Calculated properties

Calculations on tetragonal Sc2FeLaO6 (space group I-42m) with PBE+U (remark: not the ground state) yield a net magnetic moment of 5.0 μB per formula unit.
Calculations on tetragonal Al3InSc12 (space group P4/mmm) with r²SCAN yield a net magnetic moment per formula unit of 7.16 μB.
Calculations on trigonal Mn8SeTe7 (space group P3m1) with PBEsol+SOC (remark: not the ground state) yield a magnetic moment of 39.76 μB/formula unit.
With r²SCAN+rVV10, we obtain for monoclinic Zr3O7 (space group Pc) a total spin moment per formula unit of 0.00 μB.
Calculations on hexagonal Al3CrLa3Ge2 (space group P-62m) with r²SCAN yield a net magnetic moment of 0.00 μB/formula unit.
With GGA-PBEsol, we obtain for tetragonal Ag3CrTe4 (space group P-42m) (remark: another spin order may be lower) a net moment of 1.32 μB per formula unit.
With r²SCAN+rVV10, we obtain for monoclinic molybdenum tetrasulfide (MoS4) (space group P2/m) a total magnetic moment of 0.00 μB per formula unit.
Calculations on cubic CoCaKH6 (space group F-43m) with r²SCAN yield a net moment of 0.00 μB/formula unit.